Computed values

r2SCAN meta-GGA gives Sc₄CuAl₃ [P4/mmm] a permittivity at 633 nm (ε1) of 0.04 and a permittivity at 633 nm (ε2) of 23.
r2SCAN meta-GGA gives Ba₂RhGa₃ [P6₃/mmc] a permittivity at 633 nm (ε1) of -1.7 and a permittivity at 633 nm (ε2) of 13.
r2SCAN meta-GGA gives Ba₂AgAu [Pmc2₁] a permittivity at 633 nm (ε1) of -4.5 and a permittivity at 633 nm (ε2) of 9.9.
r2SCAN meta-GGA predicts that BaCaZnIn [F4̄3m] has a permittivity at 633 nm (ε1) of -5.8 and a permittivity at 633 nm (ε2) of 16.
r2SCAN meta-GGA gives LaYGe3 [Cmcm] a permittivity at 633 nm (ε1) of -2.0 and a permittivity at 633 nm (ε2) of 17.
r2SCAN meta-GGA gives Sc₂Pd₄InSn [R3̄m] a permittivity at 633 nm (ε1) of -4.8 and a permittivity at 633 nm (ε2) of 7.7.
r2SCAN meta-GGA predicts that TaNb₅W₂ [I4/mmm] has a permittivity at 633 nm (ε1) of -1.5 and a permittivity at 633 nm (ε2) of 22.
r2SCAN meta-GGA predicts that YMgCuGa [F4̄3m] has a permittivity at 633 nm (ε1) of 0.83 and a permittivity at 633 nm (ε2) of 15.
r2SCAN meta-GGA predicts that CaAu₆Al₃ [P1] has a permittivity at 633 nm (ε1) of -15 and a permittivity at 633 nm (ε2) of 17.
r2SCAN meta-GGA predicts that Ba₃Mg₂Au₄Ga₂ [P3̄m1] has a permittivity at 633 nm (ε1) of -8.4 and a permittivity at 633 nm (ε2) of 17.
r2SCAN meta-GGA gives Ni12Pd2Si7 [P-6] a permittivity at 633 nm (ε1) of 0.20 and a permittivity at 633 nm (ε2) of 20.
r2SCAN meta-GGA gives MgAgAu₆ [P6̄m2] a permittivity at 633 nm (ε1) of -17 and a permittivity at 633 nm (ε2) of 6.4.
r²SCAN+rVV10 gives Sr2PdPtBi4 [Amm2] a permittivity at 633 nm (ε1) of -1.8 and a permittivity at 633 nm (ε2) of 12.
r2SCAN meta-GGA predicts that MgPd₄Ag [C2/m] has a permittivity at 633 nm (ε1) of -4.4 and a permittivity at 633 nm (ε2) of 16.
r2SCAN meta-GGA gives Mg₆RhIr₂ [P3̄m1] a permittivity at 633 nm (ε1) of -5.9 and a permittivity at 633 nm (ε2) of 18.
r2SCAN meta-GGA predicts that Sc₄GaSe₂S [P2/m] has a permittivity at 633 nm (ε1) of 0.44 and a permittivity at 633 nm (ε2) of 11.